NaLiSiF6 [P312] by r²SCAN => n-type DOS effective mass 0.62 m_e, effective density of states at the conduction band edge at 300 K 1.2e+19 cm⁻³, CB1–CB2 separation 4.52 eV, mh* 36 m_e, DOS effective mass m*_DOS (holes) 37 m_e, valence-band effective DOS at 300 K 5.7e+21 cm⁻³
SrBiO2Br [Cmcm, #63] by r²SCAN => n-type DOS effective mass 1.1 m_e, effective density of states at the conduction band edge at 300 K 2.7e+19 cm⁻³, CB1–CB2 separation 0.54 eV, mh* 2.5 m_e, DOS effective mass m*_DOS (holes) 5.9 m_e, valence-band effective DOS at 300 K 3.6e+20 cm⁻³